Compound; Space group; Method; Remark; ε_s
rubidium rhenium oxide (Rb3ReO5); P-1, #2; r²SCAN0; -; 6.4
zinc manganese aluminum selenide (ZnMnAl4Se8); C2, #5; r²SCAN and HSE06; -; 8.0
tetragonal BaC2; -; DFT (r2SCAN); -; 10.7
YSb3O9; Cmcm, #63; DFT (r2SCAN); -; 14.2
cubic MgZrF6; -; DFT (r2SCAN); has imaginary modes; 5.4
Co4P4Se3S; R3, #146; PBEsol+U; -; 22.9